{"formula": "Mn2AlN", "sg": "P63/mmc", "xc": "r²SCAN", "maximum local magnetic moment [μB]": 2.78, "μ_0M_s [T]": 0.00, "magnitude of the spin polarisation of the Fermi-level density of states [%]": 0.00, "energy by which FM order is favored over the best competing order [meV per magnetic atom]": -176}
{"formula": "Pd8Cu2Te", "sg": "C2/m", "xc": "r²SCAN", "G [GPa]": 39.9, "Young's modulus E [GPa]": 111, "Poisson's ratio σ": 0.39, "calculated density [g/cm^3]": 11.2, "bulk modulus B [GPa]": 164, "AU": 1.8}
{"formula": "RuPt2CuAl2", "sg": "P-4m2", "xc": "PET-MAD-S 1.6 (machine-learned potential)", "G_VRH [GPa]": 15.21, "E_Hill [GPa]": 44.16, "C11 [GPa]": 171.6, "C12 [GPa]": 134.7, "C13 [GPa]": 145.6, "C33 [GPa]": 188.4}
{"formula": "β-Ge3N4", "sg": "P63/m", "xc": "AM05", "theoretical band gap [eV]": 2.2}
{"formula": "In5Ga6", "sg": "C2/m", "xc": "r²SCAN", "spectral width of the hyperbolic regime [eV]": 0.00, "interband ε2 averaged over 800–2500 nm": 113}
{"formula": "CaNiRuGe2", "sg": "I-4m2", "case": "(100) surface, 8.0 Å thick layer", "xc": "MACE-MPA-0 (machine-learned potential)", "E_surf [J m-2]": 1.3}
{"formula": "Hf5TiIn2", "sg": "I4/mmm", "xc": "r²SCAN", "interband ε2 averaged over 800–2500 nm": 29}
{"formula": "C12H12Br4CuN2", "sg": "P-1", "xc": "r2SCAN+rVV10", "me* [m0]": 28.00}
{"formula": "Fr2AgNbS4", "sg": "Fddd", "xc": "r2SCAN+rVV10", "avg. Bader charge (Fr) [e]": 0.84, "avg. Bader charge (Ag) [e]": 0.33, "avg. Bader charge (Nb) [e]": 1.88, "avg. Bader charge (S) [e]": -0.97}
{"formula": "Nd2HgO4", "sg": "C2/m", "xc": "r²SCAN", "highest lattice vibrational frequency [1/cm]": 711, "highest LO phonon frequency at Γ [1/cm]": 711, "phonon band center [1/cm]": 275, "Debye temperature ΘD based on the mean phonon frequency ⟨ω⟩ [K]": 528, "largest phonon band gap [1/cm]": 65, "vibrational energy at 0 K [meV atom⁻¹]": 51.2}
{"formula": "monoclinic Y2O3", "sg": "C2/m", "case": "interstitial Li, in the growth that favours it most", "xc": "r2SCAN with HSE06 band edges", "remark": "further charges may be stable", "E_f(q = +1, EF = E_VBM) [eV]": -3.33}
{"formula": "LaLiIn5", "sg": "P4/mmm", "xc": "HSE06", "lowest zone-center optical phonon frequency (negative if imaginary) [1/cm]": 56.71}
{"formula": "Gd2Cu(SeO3)4", "sg": "P21/c", "xc": "r2SCAN+U", "magnetization M [μB per atom]": 0.7}
{"formula": "Zr5Ti7O24", "sg": "Pc", "case": "substitutional Nb on the Zr site, 2a (0, 0.08, 0)", "xc": "HSE06", "charge-state transition level (+/0) referenced to the VBM [eV]": 4.01, "charge-state transition level (+/0) under the CBM [eV]": 0.83}
{"formula": "Zr3Al2", "sg": "P42/mnm", "xc": "r²SCAN", "superconducting transition temperature for μ* = 0.10 [K]": 9.7, "superconducting transition temperature for μ* = 0.16 [K]": 6.5}
{"formula": "La3CuSiSe7", "sg": "P63", "case": "p-type carriers", "xc": "HSE06 + spin-orbit coupling", "maximum PF/τ at 300 K [×10¹⁰ W/(m K² s)]": 5.9, "maximum PF/τ at 600 K [×10¹⁰ W/(m K² s)]": 12, "maximum PF/τ at 900 K [×10¹⁰ W/(m K² s)]": 15}